Co3Ni3Sn4S4 (Cm), +1.6% biaxial strain in the (001) plane, other dimensions held; DFT-PBEsol; density of states within about 0.4 eV of the Fermi energy: 0.658 states/eV per atom; energy relative to the unstrained structure: 5.723 meV/atom; mean in-plane stress σ_∥ (positive = tensile): 3.510 GPa
CoRh (P4/mmm), 1 + 1 superlattice; DFT-r2SCAN; density of states within about 0.4 eV of the Fermi energy: 0.915 states/eV per atom; spin polarization P close to the Fermi level: -46.42 %; largest single-site spin moment (m_max): 2.177 Bohr magnetons
VSnSe4 (P2/m), point defect Br_{Se} (next to 2 Sn and 1 V), doped with 6.25% bromine; rev-vdW-DF2 (remark: doubtful: the cells may differ in a second way, such as a distortion that only some of them made, so their differences needn't come from the stated change); density of states within about 0.4 eV of the Fermi energy: 0.494 states/eV per atom; spin polarization P close to the Fermi level: 11.54 %; net magnetic moment of the simulation cell (spin only): 0.793 Bohr magnetons; largest single-site spin moment (m_max): 0.884 Bohr magnetons
TaMoSe4 (P-6m2), point defect Se_{Mo}[0], periodic cell with 24 atoms; DFT (LDA); density of states within about 0.4 eV of the Fermi energy: 0.520 states/eV per atom
Ge2SiC (P-4m2), point defect Sb_{Si}, substituted fraction x = 1/8; rev-vdW-DF2; density of states within about 0.4 eV of the Fermi energy: 0.129 states/eV per atom
diamond-cubic Ge (Fd-3m); DFT (LDA); density of states within about 0.4 eV of the Fermi energy: 0.036 states/eV per atom
Ta3Nb (Fm-3m); LAK; density of states within about 0.4 eV of the Fermi energy: 1.209 states/eV per atom
A15 Nb3Ga; DFT-r2SCAN; density of states within about 0.4 eV of the Fermi energy: 1.210 states/eV per atom; highest phonon frequency at q = 0 for the cell used in the calculation: 204.0 cm-1
Fe3Ga (P4/mmm), point defect Sn_{Ga}, biaxial ε_∥ = -0.75% on (001), doping level 1/8; DFT-PBEsol; density of states within about 0.4 eV of the Fermi energy: 0.631 states/eV per atom; spin polarization P close to the Fermi level: -29.14 %; net magnetic moment of the simulation cell (spin only): 54.98 Bohr magnetons; largest single-site spin moment (m_max): 2.342 Bohr magnetons
ZrTiSe4 (P2/m), -1.5% biaxial strain in the (100) plane; DFT-r2SCAN; density of states within about 0.4 eV of the Fermi energy: 0.196 states/eV per atom
Ti5Al2C3 MAX phase; DFT (LDA); density of states within about 0.4 eV of the Fermi energy: 0.351 states/eV per atom
NbV3O8 (Cmmm); DFT-PBE; density of states within about 0.4 eV of the Fermi energy: 0.433 states/eV per atom; spin polarization P close to the Fermi level: 87.71 %; largest single-site spin moment (m_max): 1.042 Bohr magnetons
CoRuAl2 (P4/mmm), 1 + 1 superlattice; DFT (LDA); density of states within about 0.4 eV of the Fermi energy: 0.563 states/eV per atom; direction-averaged Drude plasma frequency: 5.225 eV; Drude ħω_p (ab-plane component): 5.415 eV; c-axis Drude plasma frequency: 4.822 eV; directionally averaged resistivity–mean free path product: 9.710 10⁻¹⁶ Ω m²; basal-plane resistivity scaling figure of merit (ρ_0λ): 9.448 10⁻¹⁶ Ω m²
AlB2-type vanadium diboride (P6/mmm); DFT-r2SCAN; density of states within about 0.4 eV of the Fermi energy: 0.350 states/eV per atom
AgRh (P4/mmm); DFT-PBE; density of states within about 0.4 eV of the Fermi energy: 1.301 states/eV per atom; spin polarization P close to the Fermi level: -28.92 %; largest single-site spin moment (m_max): 0.667 Bohr magnetons
TiWAlC (P-3m1), point defect V_{W}[0], periodic cell with 32 atoms; DFT-PBE; density of states within about 0.4 eV of the Fermi energy: 0.323 states/eV per atom